Calculated properties

Compound, Space group, Theory, Result
rocksalt KCl, Fm-3m, DFT (r2SCAN), cell volume V (8 atoms) 248.7 Å³; volume per atom 31.09 Å³
RbLiSe2, P63/mmc, PET-OMat-S (machine-learned potential), unit cell volume 239.4 Å³; number of formula units Z 2; volume per atom 29.93 Å³
MgMnAsO6, P-31c, r2SCAN+U, volume of the unit cell (18 atoms) 178.4 Å³
Mg3ZnS4, P-43m, DFT-PBEsol, volume of the conventional unit cell 173.5 Å³; number of atoms in the cell 8